Computed values

## CaBiGaB2O7 (Cmm2)
r²SCAN results
V_zz at the Ca nucleus: -2.68 ×10²¹ V/m²
EFG asymmetry parameter η at the Ca site: 0.16
size of the Ca NMR quadrupolar coupling C_Q: 2.64 MHz
highest ν_NQR(Ca): 0.564 MHz
V_zz at the Bi nucleus: -10.8 ×10²¹ V/m²
EFG asymmetry parameter η at the Bi site: 0.94

## Al1 C1 Hf3 N1 (P-3m1, #164)
r²SCAN results
V_zz at the Al nucleus: -4.75 ×10²¹ V/m²
EFG asymmetry parameter η at the Al site: 0.00
size of the Al NMR quadrupolar coupling C_Q: 16.8 MHz
highest ν_NQR(Al): 5.05 MHz
V_zz at the C nucleus: 0.66 ×10²¹ V/m²
EFG asymmetry parameter η at the C site: 0.00

## Mn1 Pd9 V2 (P4/mmm, #123)
r²SCAN results
V_zz at the V nucleus: -1.73 ×10²¹ V/m²
EFG asymmetry parameter η at the V site: 0.00
size of the V NMR quadrupolar coupling C_Q: 2.17 MHz
highest ν_NQR(V): 0.465 MHz
V_zz at the Mn nucleus: 0.61 ×10²¹ V/m²
EFG asymmetry parameter η at the Mn site: 0.00

## Ba1 Cu1 Sc1 Se1 Te2 (Cmcm, #63)
r2SCAN+rVV10 results
V_zz at the Ba nucleus: 2.16 ×10²¹ V/m²
EFG asymmetry parameter η at the Ba site: 0.19
size of the Ba NMR quadrupolar coupling C_Q: 12.3 MHz
highest ν_NQR(Ba): 6.21 MHz
V_zz at the Cu nucleus: -0.65 ×10²¹ V/m²
EFG asymmetry parameter η at the Cu site: 0.04

## cesium silver bismuth bromide double perovskite
r2SCAN+rVV10 results
V_zz at the Cs nucleus: 0.00 ×10²¹ V/m²
V_zz at the Ag nucleus: 0.00 ×10²¹ V/m²
V_zz at the Bi nucleus: 0.00 ×10²¹ V/m²
V_zz at the Br nucleus: 27.4 ×10²¹ V/m²
EFG asymmetry parameter η at the Br site: 0.00
size of the Br NMR quadrupolar coupling C_Q: 204 MHz

## Cr1 Na3 Sc3 Te8 (R-3m, #166)
r2SCAN+rVV10 results
V_zz at the Na nucleus: -0.25 ×10²¹ V/m²
EFG asymmetry parameter η at the Na site: 0.19
size of the Na NMR quadrupolar coupling C_Q: 0.637 MHz
highest ν_NQR(Na): 0.321 MHz
V_zz at the Sc nucleus: -0.83 ×10²¹ V/m²
EFG asymmetry parameter η at the Sc site: 0.74

## Fr3 H7 Ru1 (Fmm2, #42)
r²SCAN results
V_zz at the Ru nucleus: -9.47 ×10²¹ V/m²
EFG asymmetry parameter η at the Ru site: 0.05
size of the Ru NMR quadrupolar coupling C_Q: 105 MHz
highest ν_NQR(Ru): 31.6 MHz

## Na2PdH2 (I4/mmm)
r²SCAN results
V_zz at the Na nucleus: 0.59 ×10²¹ V/m²
EFG asymmetry parameter η at the Na site: 0.00
size of the Na NMR quadrupolar coupling C_Q: 1.49 MHz
highest ν_NQR(Na): 0.745 MHz
V_zz at the Pd nucleus: -20.3 ×10²¹ V/m²
EFG asymmetry parameter η at the Pd site: 0.00

## Br3 F5 Pu3 (P-62m, #189)
r2SCAN+U results
V_zz at the Br nucleus: 13.7 ×10²¹ V/m²
EFG asymmetry parameter η at the Br site: 0.06
size of the Br NMR quadrupolar coupling C_Q: 102 MHz
highest ν_NQR(Br): 51.2 MHz

## Cd2 F8 Pb1 Zn1 (P2/m, #10)
r²SCAN results
V_zz at the Pb nucleus: 17.5 ×10²¹ V/m²
EFG asymmetry parameter η at the Pb site: 0.13
V_zz at the Cd nucleus: 5.71 ×10²¹ V/m²
EFG asymmetry parameter η at the Cd site: 0.14
V_zz at the Zn nucleus: 1.44 ×10²¹ V/m²
EFG asymmetry parameter η at the Zn site: 0.53

## Ca3SiH2 (Cmcm)
r²SCAN results
V_zz at the Si nucleus: -2.01 ×10²¹ V/m²
EFG asymmetry parameter η at the Si site: 0.18
V_zz at the H nucleus: -0.062 ×10²¹ V/m²
EFG asymmetry parameter η at the H site: 0.03
size of the H NMR quadrupolar coupling C_Q: 0.0043 MHz
highest ν_NQR(H): 0.0033 MHz

## In1 La2 Mg3 Ni2 (Cm, #8)
r²SCAN results
V_zz at the In nucleus: 4.24 ×10²¹ V/m²
EFG asymmetry parameter η at the In site: 0.13
size of the In NMR quadrupolar coupling C_Q: 79.1 MHz
highest ν_NQR(In): 13.2 MHz

## Pd4Zn8In (Pmm2)
r²SCAN results
V_zz at the In nucleus: 10.7 ×10²¹ V/m²
EFG asymmetry parameter η at the In site: 0.20
size of the In NMR quadrupolar coupling C_Q: 199 MHz
highest ν_NQR(In): 33.1 MHz

## Ba1 Fe1 La2 S5 (I4/mcm, #140)
r²SCAN results
V_zz at the Ba nucleus: -3.97 ×10²¹ V/m²
EFG asymmetry parameter η at the Ba site: 0.00
size of the Ba NMR quadrupolar coupling C_Q: 22.6 MHz
highest ν_NQR(Ba): 11.3 MHz
V_zz at the La nucleus: -3.52 ×10²¹ V/m²
EFG asymmetry parameter η at the La site: 0.73

## FeSb(P2O7)2 (Pna21)
r2SCAN+U results
V_zz at the Fe nucleus: -2.96 ×10²¹ V/m²
EFG asymmetry parameter η at the Fe site: 0.89
V_zz at the Sb nucleus: 3.35 ×10²¹ V/m²
EFG asymmetry parameter η at the Sb site: 0.30
size of the Sb NMR quadrupolar coupling C_Q: 44.0 MHz
highest ν_NQR(Sb): 13.0 MHz

## Ac1 Ni1 O6 Tc1 (P312, #149)
r2SCAN+U results
V_zz at the Ni nucleus: 0.154 ×10²¹ V/m²
EFG asymmetry parameter η at the Ni site: 0.00
size of the Ni NMR quadrupolar coupling C_Q: 0.604 MHz
highest ν_NQR(Ni): 0.302 MHz
V_zz at the Ac nucleus: -4.97 ×10²¹ V/m²
EFG asymmetry parameter η at the Ac site: 0.00

## BaZnSiO4 (Cm)
r²SCAN results
V_zz at the Ba nucleus: 9.14 ×10²¹ V/m²
EFG asymmetry parameter η at the Ba site: 0.45
size of the Ba NMR quadrupolar coupling C_Q: 52.2 MHz
highest ν_NQR(Ba): 27.0 MHz
V_zz at the Zn nucleus: 1.56 ×10²¹ V/m²
EFG asymmetry parameter η at the Zn site: 0.95

## Y3Fe4Si4 (I-43m)
r²SCAN results
V_zz at the Y nucleus: -15.3 ×10²¹ V/m²
EFG asymmetry parameter η at the Y site: 0.00
V_zz at the Fe nucleus: -2.95 ×10²¹ V/m²
EFG asymmetry parameter η at the Fe site: 0.00
V_zz at the Si nucleus: -4.53 ×10²¹ V/m²
EFG asymmetry parameter η at the Si site: 0.00

## Rh5 Ru1 Ti6 (Immm, #71)
r²SCAN results
V_zz at the Ru nucleus: -2.47 ×10²¹ V/m²
EFG asymmetry parameter η at the Ru site: 0.22
size of the Ru NMR quadrupolar coupling C_Q: 27.5 MHz
highest ν_NQR(Ru): 8.16 MHz

## WNi2Ir (Pmmn)
r²SCAN results
V_zz at the W nucleus: -5.58 ×10²¹ V/m²
V_zz at the Ni nucleus: 1.27 ×10²¹ V/m²
EFG asymmetry parameter η at the Ni site: 0.15
size of the Ni NMR quadrupolar coupling C_Q: 4.98 MHz
highest ν_NQR(Ni): 2.50 MHz

## K3 S3 Zr1 (C2/m, #12)
r2SCAN+rVV10 results
V_zz at the Zr nucleus: -7.88 ×10²¹ V/m²
EFG asymmetry parameter η at the Zr site: 0.52
size of the Zr NMR quadrupolar coupling C_Q: 33.6 MHz
highest ν_NQR(Zr): 9.60 MHz

## Ag1 Au4 (C2/m, #12)
r²SCAN results
V_zz at the Ag nucleus: 2.58 ×10²¹ V/m²
EFG asymmetry parameter η at the Ag site: 0.11

## Ca7 Mg1 (Fm-3m, #225)
r²SCAN results
V_zz at the Mg nucleus: 0.00 ×10²¹ V/m²

## O8 Rb1 Rh1 S2 (C2/m, #12)
r²SCAN results
V_zz at the Rb nucleus: -4.90 ×10²¹ V/m²
EFG asymmetry parameter η at the Rb site: 0.48
size of the Rb NMR quadrupolar coupling C_Q: 15.8 MHz
highest ν_NQR(Rb): 8.20 MHz
V_zz at the Rh nucleus: 1.63 ×10²¹ V/m²
EFG asymmetry parameter η at the Rh site: 0.48